Simulation summary

formula, symmetry, case, functional, work function Φ [eV]
Mg8Pd2Zn(100) surface, C2/m, "terminated by a half layer of Mg, with Zn beneath", r2SCAN, 3.8